NpLiCl₅ in C2/c by HSE06 => calculated band gap 3.19 eV
GdAl₀.₈₇₅Sc₀.₁₂₅O₃ in Pnma, random solid solution by r²SCAN => volume 10.7 A^3/atom
AlSe in P-6m2, at 300 K by r2SCAN+rVV10 => third-order force as a percentage of the second-order force for classical thermal displacements 16, Γ_4ph as a percentage of Γ_total for heat-carrying phonons 10, tunnelling contribution as a percentage of thermal conductivity 0.00
WYGe₃ in P6₃/mmc by r²SCAN => Fermi-level DOS including spin-orbit effects 0.23 per eV per atom